Formula	Space group	Functional	Remark	Result
aluminium	-	r2SCAN	-	unit cell volume 63.72 Å³; number of atoms in the cell 4; volume per atom 15.93 Å³
chalcopyrite GaAlAs2	I-42d	PET-OMat-S+D3(BJ) (machine-learned potential)	-	unit cell volume 365.8 Å³; number of formula units Z 4
calcium yttrium telluride CaY<sub>2</sub>Te<sub>4</sub>	R-3m	r2SCAN+rVV10	-	unit cell volume (hexagonal axes, 21 atoms) 710.4 Å³
Cu4WO5	C2/m	r2SCAN	-	unit cell volume (Z = 4) 517.2 Å³; volume per atom 12.93 Å³
cesium silver oxide CsAgO	I4/mmm	r2SCAN	-	unit cell volume 652.1 Å³; number of formula units Z 8
Al<sub>3</sub>In<sub>3</sub>P<sub>2</sub>N<sub>3</sub>Sb	Pmm2	OFR2	-	unit cell volume 218.9 Å³; number of formula units Z 1
tin silicide Sn<sub>7</sub>Si	P3m1	r2SCAN+D3(BJ)-ATM	-	unit cell volume 263.0 Å³; number of formula units Z 1
MgCd2Zn3Te6	Cm	PBEsol	-	unit cell volume 740.7 Å³; number of atoms in the cell 24; volume per atom 30.86 Å³
RuCo5Cu2	P-6m2	PET-OMat-S (machine-learned potential)	-	unit cell volume 92.83 Å³; number of formula units Z 1
Rb$_3$KF$_2$Cl$_2$	Pm	PET-MAD-S 1.6 (machine-learned potential)	-	unit cell volume 245.2 Å³; number of atoms in the cell 8; volume per atom 30.64 Å³
body-centered cubic elemental potassium	-	LDA	-	unit cell volume 127.9 Å³; number of atoms in the cell 2
intermetallic Sc<sub>2</sub>Hf<sub>3</sub>	Cmcm	PBEsol	-	unit cell volume (Z = 4) 444.4 Å³
intermetallic ScZrCo<sub>2</sub>	Cmmm	HSE06	-	unit cell volume (Z = 2) 133.9 Å³
La2Rh2Ge	C2/c	r2SCAN	-	unit cell volume 437.0 Å³; number of formula units Z 4
niobium selenide Nb<sub>2</sub>Se	P4/nmm	LDA	-	unit cell volume 109.2 Å³; number of formula units Z 2
SrAs3	C2/m	r2SCAN	-	unit cell volume (16 atoms) 408.2 Å³
ZrMnP<sub>2</sub>S	Cmmm	r2SCAN+rVV10	-	unit cell volume 324.2 Å³; number of formula units Z 4
calcium tin oxide Ca<sub>3</sub>Sn<sub>2</sub>O<sub>7</sub>	Cmc2<sub>1</sub>	r2SCAN	-	unit cell volume 625.4 Å³; number of formula units Z 4
ZnSnO3	Cm	PBEsol	doubtful	unit cell volume (20 atoms) 235.4 Å³
V<sub>6</sub>WSe<sub>11</sub>S<sub>3</sub>	R3	r2SCAN+D4	-	unit cell volume (hexagonal axes) 1268 Å³; number of formula units Z 3; volume per atom 20.12 Å³
cobalt aluminum silicide Co<sub>2</sub>AlSi<sub>2</sub>	P-3m1	HSE06	-	unit cell volume (Z = 1) 59.31 Å³; volume per atom 11.86 Å³
Ca<sub>2</sub>SnPF<sub>3</sub>	P-3m1	r2SCAN	-	unit cell volume (Z = 2) 253.5 Å³; volume per atom 18.11 Å³
CoAsS<sub>4</sub>	C2/m	rVV10	-	unit cell volume (Z = 2) 223.9 Å³
V<sub>3</sub>MnRe<sub>2</sub>Co<sub>3</sub>Pt<sub>3</sub>	P-1	MACE-MPA-0 (machine-learned potential)	-	unit cell volume 159.4 Å³; number of atoms in the cell 12; volume per atom 13.28 Å³
actinium plutonium nitride AcPuN<sub>3</sub>	C2/m	r2SCAN	-	unit cell volume (20 atoms) 311.8 Å³; volume per atom 15.59 Å³
Mn4Sc3HfTi8O24	R3	r2SCAN	-	unit cell volume (hexagonal axes) 1310 Å³; number of formula units Z 3; volume per atom 10.92 Å³
GeSi<sub>2</sub>	C2/m	GFN1-xTB (tight binding)	-	unit cell volume (Z = 8) 544.4 Å³
HgMg<sub>3</sub>STe<sub>3</sub>	R3m	HSE06	-	unit cell volume (hexagonal axes) 747.8 Å³; number of atoms in the cell 24
YCuOS	P4/nmm	r2SCANh	-	unit cell volume 121.2 Å³; number of atoms in the cell 8
InGa<sub>6</sub>N<sub>4</sub>Sb<sub>3</sub>	Cm	PBEsol	-	unit cell volume 505.4 Å³; number of atoms in the cell 28; volume per atom 18.05 Å³
cobalt nickel fluoride CoNiF<sub>4</sub>	P2<sub>1</sub>/c	SevenNet-l3i5 (machine-learned potential)	-	unit cell volume (Z = 2) 142.6 Å³
lithium magnesium iodide Li<sub>6</sub>MgI<sub>8</sub>	Fm-3m	PBE	-	unit cell volume 1786 Å³; number of atoms in the cell 60